Calculated properties

Ca5Sn2 (#66)
functional: r²SCAN
volume of the unit cell: 910.8 Å³
number of atoms in the cell: 28
volume per atom: 32.53 Å³

Fr2CuMoCl6 (#225)
functional: r²SCAN+U+rVV10
volume of the unit cell: 1039 Å³
number of atoms in the cell: 40

WMoN2 (#164)
functional: optB88-vdW
unit cell volume: 41.01 Å³
number of atoms in the cell: 4
volume per atom: 10.25 Å³

Ba3Zn2Sb4 (#12)
functional: r²SCAN
unit cell volume: 607.4 Å³
number of atoms in the cell: 18

magnesium orthosilicate (#36)
functional: r²SCAN
unit-cell volume: 242.8 Å³
number of formula units Z: 4

manganese(III) oxide (#15)
functional: HSE06
unit cell volume: 206.2 Å³
number of formula units Z: 4

Bi3(TeO6)(BO3) (P63)
functional: AM05
volume of the unit cell: 395.9 Å³
number of formula units Z: 2

CdSiN2 (#33)
functional: r²SCAN+rVV10
cell volume V (16 atoms): 188.3 Å³

CaMg3O4 (Pm-3m)
functional: PBE
unit cell volume: 87.46 Å³
number of formula units Z: 1

LaSbOTe2 (#166)
functional: r²SCAN+rVV10
conventional cell volume (hexagonal axes, 30 atoms): 831.9 Å³
volume per atom: 27.73 Å³

Pb2OS (#115)
functional: LDA
cell volume: 86.24 Å³
number of atoms in the cell: 4

LaPt2Cu2 (#123)
functional: PBEsol
unit cell volume: 90.54 Å³
number of formula units Z: 1

Sc2Ge (#62)
functional: r²SCAN+rVV10
cell volume: 238.9 Å³
number of atoms in the cell: 12

BiCoS3 (#99)
functional: PET-OMat-S (machine-learned potential)
remark: doubtful: it relaxed to a cell whose proportions differ from the given one's by over 8%
conventional cell volume (Z = 1): 101.9 Å³
volume per atom: 20.38 Å³

K2Th2O5 (#12)
functional: r²SCAN
unit cell volume (36 atoms): 750.6 Å³

YScMg2Ag4 (#166)
functional: r²SCAN
unit cell volume (hexagonal axes, Z = 3): 480.0 Å³
volume per atom: 20.00 Å³

Zr5In3Si (#193)
functional: r²SCAN+rVV10
unit cell volume: 383.9 Å³
number of atoms in the cell: 18

RhAsTe (Pca21)
functional: HSE06
cell volume V: 233.6 Å³
number of atoms in the cell: 12

Rb2AuCuTe2 (C2/m)
functional: HSE06
unit-cell volume (Z = 2): 488.0 Å³

SmNi4Sn2 (#140)
functional: r²SCAN
cell volume V (28 atoms): 461.3 Å³
volume per atom: 16.47 Å³

ScInS3 (#11)
functional: r²SCAN+D3(BJ)
unit cell volume (Z = 2): 244.4 Å³
volume per atom: 24.44 Å³

Y3AlS (#166)
functional: vdW-DF2
cell volume V (hexagonal axes): 428.4 Å³
number of atoms in the cell: 15

Na2I3BrF2 (#107)
functional: PBEsol
cell volume (Z = 2): 448.1 Å³

Ru2MoSi6 (Immm)
functional: PET-OMat-S (machine-learned potential)
volume of the unit cell (18 atoms): 242.3 Å³
volume per atom: 13.46 Å³